[DFT-r2SCAN] Si11Y8 in Imm2, No. 44: superconducting gap = 0.018 meV, London penetration depth = 86 nm, coherence length = 3200 nm, Sommerfeld coefficient with phonon enhancement = 23 mJ/(K² mol of formula units), states of both spins at Fermi level = 0.38 per eV per atom, plasma energy = 2.7 eV
[DFT-r2SCAN] B2BeIr5Mg2 in P4/mbm, No. 127: interband ε2 (3 eV) = 11, interband ε2 (5 eV) = 11